With r2SCAN+DMFT at 600 K with a fixed double counting, we obtain for GaZnMn$_6$Nb$_6$Si$_4$ in C2/m a magnetic-ion share of the DMFT DOS at the gap edge where that share is smaller (0 if gapless or if a wide band sets the gap) of 0.00 %. With r2SCAN meta-GGA, we obtain for Sn$_3$GaNb$_{12}$ in Pmmm a DOS at the Fermi level (SOC included) of 1.47 per eV per atom. With r2SCAN with HSE06 band edges, we obtain for Al on Ti's site in Sr2TiO(PO4)2 in Cc (in the growth that favours it most) (remark: further charges may be stable) an E$_{form}$ at the VBM (q = +1) of 1.26 eV and an E$_{form}$ at the VBM (q = -1) of 2.51 eV. With HSE06 hybrid DFT, we obtain for CrI$_2$Cl in C2/m a calculated minimum vertical gap between the valence and conduction bands of 1.90 eV and a bandgap calculated with spin–orbit coupling (SOC) of 1.69 eV. Calculations on Zn$_2$Ni$_3$Ti$_2$ in R$\bar{3}$m with r2SCAN meta-GGA yield a volume of 13.4 A^3/atom. Calculations on Al$_2$IrFe in Fm$\bar{3}$m with r2SCAN meta-GGA yield a ⟨μ$_{spin}$(Fe)⟩ including induced moments of 1.01 Bohr magnetons. With r2SCAN+rVV10 with HSE06 band edges, we obtain for Sr vacancy in Ba3Sr3Sb2N2 in P63/mmc (in the growth that favours it most) (remark: further charges may be stable) an energy of defect formation with the Fermi level at the gap centre of 1.48 eV. With r2SCAN+rVV10, we obtain for NH$_4$PO$_2$N$_2$H$_4$ in P2$_1$/c a H 1s orbital occupancy per atom of 0.5 and a band center ε_1s − E$_{VBM}$ of occupied H states of -6.83 eV. With r2SCAN meta-GGA, we obtain for MoNi2Si3 in Pmc21 a molybdenum 4d density of states at the Fermi energy per eV per molybdenum atom of 0.42, a nickel 3d density of states at the Fermi energy per eV per nickel atom of 0.20 and a silicon 3p density of states at the Fermi energy per eV per silicon atom of 0.10. With PET-MAD-S 1.6 (machine-learned potential), we obtain for Al$_2$CuPt$_3$ in P3m1 (+2.4% (0001) biaxial strain) (remark: without LO-TO splitting) a highest-frequency Γ mode without LO–TO splitting of 407 1/cm. Calculations on BiScO$_3$(010) on BAs(110) with r2SCAN+rVV10 with HSE06 band edges yield an E$_v$(BiScO$_3$) - E$_v$(BAs) of -2.78 eV and an E$_c$(BiScO$_3$) - E$_c$(BAs) of -0.95 eV. Calculations on Sc$_5$O$_7$ in C2/m with r2SCAN meta-GGA yield a magnetization M of 0.00 μB/atom. With HSE06 hybrid DFT, we obtain for Zr$_4$Cu$_3$SrO$_{12}$ in Im$\bar{3}$ a calculated minimum vertical gap between the valence and conduction bands of 3.80 eV. Calculations on p-type carriers in Al$_3$GaN$_4$ in Cm with PBEsol on HSE06 bands + spin-orbit coupling yield a DOS effective mass including valley degeneracy at 300 K of 1.8 m₀, an effective DOS at 300 K of 6.1 ×10¹⁹ per cm³, a calculated Seebeck coefficient S at 300 K and 1 × 10¹⁸ cm⁻³ of 520 μV K⁻¹, a modeled maximum power factor at 300 K of 18 μW/(cm K²), a high-frequency relative permittivity of 4.30 and a low-frequency dielectric constant ε(0) of 8.4. With r2SCAN meta-GGA, we obtain for PdRhCo in Cmcm a mean Bader basin volume V$_{Bader}$ of Co of 10.1 Å³, a mean Bader basin volume V$_{Bader}$ of Rh of 15.1 Å³ and a mean Bader basin volume V$_{Bader}$ of Pd of 15.1 Å³. With r2SCAN meta-GGA, we obtain for Cu$_7$Ni in Fm$\bar{3}$m a shear modulus G of 62.8 GPa, a Young's modulus of 168 GPa, a Poisson's ratio σ of 0.34, a ρ of 9.27 g/cc, a K of 172 GPa and a Ranganathan–Ostoja-Starzewski anisotropy index of 1.9.